{"compound": "rhombohedral Ga2Li3", "space_group": "R-3m", "method": "RPBE", "electronic DOS in a window of about ±0.2 eV centered on the Fermi energy [states/eV per atom]": 0.199}
{"compound": "Ge3C", "space_group": "P-4m2", "method": "PBE", "electronic DOS in a window of about ±0.2 eV centered on the Fermi energy [states/eV per atom]": 0.116, "GH [GPa]": 62.15, "Young's modulus (Voigt–Reuss–Hill average) [GPa]": 152.3, "C11 [GPa]": 166.6, "C12 [GPa]": 50.00, "C13 [GPa]": 57.22}
{"compound": "hexagonal C2Hf", "space_group": "P6/mmm", "method": "PBE", "electronic DOS in a window of about ±0.2 eV centered on the Fermi energy [states/eV per atom]": 0.278, "mean Fermi speed [10⁵ m/s]": 8.817}
{"compound": "elemental silicon-II", "method": "SCAN", "electronic DOS in a window of about ±0.2 eV centered on the Fermi energy [states/eV per atom]": 0.328, "mean Fermi speed [10⁵ m/s]": 13.05, "energy relative to the diamond cubic phase [meV atom⁻¹]": 414.5}
{"compound": "ZnCNi3", "space_group": "Pm-3m", "system": "+3% biaxial strain in the (001) plane", "method": "PBEsol", "electronic DOS in a window of about ±0.2 eV centered on the Fermi energy [states/eV per atom]": 0.813, "elastic strain energy [meV atom⁻¹]": 23.21, "average in-plane stress (σxx + σyy)/2 (tensile > 0) [GPa]": 11.31}
{"compound": "antiperovskite CMgNi3", "system": "-1% biaxial strain in the (001) plane", "method": "LDA", "electronic DOS in a window of about ±0.2 eV centered on the Fermi energy [states/eV per atom]": 0.840, "elastic strain energy [meV atom⁻¹]": 2.890, "average in-plane stress (σxx + σyy)/2 (tensile > 0) [GPa]": -4.421}
{"compound": "rhombohedral Mo3Ti2", "space_group": "R-3m", "method": "BLYP", "electronic DOS in a window of about ±0.2 eV centered on the Fermi energy [states/eV per atom]": 0.996}
{"compound": "rhombohedral C2MoTaW", "space_group": "R3m", "method": "PBEsol", "electronic DOS in a window of about ±0.2 eV centered on the Fermi energy [states/eV per atom]": 0.510, "polarization-averaged intraband plasma energy [eV]": 4.223, "basal-plane Drude plasma energy ħω_p [eV]": 4.377, "Drude plasma frequency for light polarized along c [eV]": 3.898, "orientation-averaged ρλ product [10⁻¹⁶ Ω m²]": 11.78, "basal-plane ρλ [10⁻¹⁶ Ω m²]": 11.00}
{"compound": "tetragonal calcium digermanide", "space_group": "I4/mmm", "method": "PBEsol", "electronic DOS in a window of about ±0.2 eV centered on the Fermi energy [states/eV per atom]": 0.487, "mean Fermi speed [10⁵ m/s]": 6.005}
{"compound": "OsO2", "space_group": "P42/mnm", "method": "LDA", "electronic DOS in a window of about ±0.2 eV centered on the Fermi energy [states/eV per atom]": 0.479}
{"compound": "gamma titanium monoaluminide", "system": "-2.4% uniaxial strain along [110]", "method": "r²SCAN", "electronic DOS in a window of about ±0.2 eV centered on the Fermi energy [states/eV per atom]": 0.803, "mean Fermi speed [10⁵ m/s]": 4.080, "polarization-averaged intraband plasma energy [eV]": 5.072, "orientation-averaged ρλ product [10⁻¹⁶ Ω m²]": 8.980, "elastic strain energy [meV atom⁻¹]": 3.685, "stress along the uniaxial loading direction (positive for tension) [GPa]": -2.750}
{"compound": "tetragonal dinickel silicide", "space_group": "I4/mmm", "system": "on the lattice of Pt2Si", "method": "r²SCAN", "electronic DOS in a window of about ±0.2 eV centered on the Fermi energy [states/eV per atom]": 0.612, "mean Fermi speed [10⁵ m/s]": 4.943, "largest on-site spin moment [μ_B]": 0.000}
{"compound": "tetragonal CuInTi2", "space_group": "I4/mmm", "method": "PBE", "electronic DOS in a window of about ±0.2 eV centered on the Fermi energy [states/eV per atom]": 1.243, "mean Fermi speed [10⁵ m/s]": 3.384}
{"compound": "trigonal AgAl3Co", "space_group": "P3m1", "system": "on the lattice of CoCuAl3", "method": "revPBE", "electronic DOS in a window of about ±0.2 eV centered on the Fermi energy [states/eV per atom]": 0.244}
{"compound": "tetragonal CoNiSi2", "space_group": "P4/mmm", "system": "on the lattice of RuCoSi2", "method": "LDA", "electronic DOS in a window of about ±0.2 eV centered on the Fermi energy [states/eV per atom]": 0.620, "mean Fermi speed [10⁵ m/s]": 3.834}
{"compound": "cubic Mo2NbW", "space_group": "Fm-3m", "method": "PBE", "remark": "doubtful", "electronic DOS in a window of about ±0.2 eV centered on the Fermi energy [states/eV per atom]": 0.458, "mean Fermi speed [10⁵ m/s]": 7.192}